First-principles data

r2SCAN + spin-orbit coupling predicts that conduction electrons in I1 Sb1 Se1 (Pnma) has a Seebeck coefficient at 900 K (doping 1e+18 per cm³) of -634 μV/K, a Seebeck coefficient at 900 K (doping 1e+19 per cm³) of -437 μV/K, a Seebeck coefficient at 900 K (doping 1e+20 per cm³) of -242 μV/K and a Seebeck coefficient at 900 K (doping 1e+21 per cm³) of -72 μV/K.
r2SCAN+U gives Ba1 Ni1 O7 P2 (P-1) (for T = 300 K) a lattice thermal conductivity within one 100 nm grain (a) of 2.7 W/(m K), a lattice thermal conductivity within one 100 nm grain (b) of 1.1 W/(m K) and a lattice thermal conductivity within one 100 nm grain (c) of 1.6 W/(m K).
r2SCAN+U predicts that the Mn 2p3/2 core level of monoclinic CuMnO₂ has a binding energy from the valence band top of 642.24 eV.
DFT (r2SCAN) predicts that Cl6 Cs1 In1 Pb1 (P312) has a mean electronic relative permittivity of 2.691, a long-wavelength refractive index (mean over directions) of 1.640 and a birefringence (extraordinary less ordinary index) of -0.141.
r2SCAN+U predicts that Ca₃Mn₂CmO₈ (P4mm) has an electrons per atom (filled shells, Mn 3d) of 4.9, a band centre from the Fermi level (filled shells, Mn 3d) of -5.03 eV, an electrons per atom (filled shells, Cm 6d) of 1.2, a band centre from the Fermi level (filled shells, Cm 6d) of -4.66 eV, an electrons per atom (filled shells, Cm 5f) of 7.1 and a band centre from the Fermi level (filled shells, Cm 5f) of -2.85 eV.
r2SCAN+rVV10 with HSE06 band edges predicts that Ge(100) on top of SiS₂(010) has a valence offset (film less substrate) of 2.75 eV and a conduction offset (film less substrate) of -0.46 eV.
r2SCAN+U predicts that Ba2 Ni1 O6 Po1 (C2/m) has a mean electron mass of 0.61 electron masses.
r2SCAN with HSE06 band edges predicts that Sb on Si's site in β-Si3N4 (P63/m) has a zero phonon line (hole capture at charge 0) of 3.35 eV, a relaxation energy (hole capture at charge 0) of 1.18 eV, a mean phonon energy (hole capture at charge 0) of 83 meV, a lower bound on the Huang Rhys factor (hole capture at charge 0) of 14.2, a classical barrier to nonradiative capture (hole capture at charge 0) of 0.99 eV and an emission peak if radiative (hole capture at charge 0) of 2.17 eV.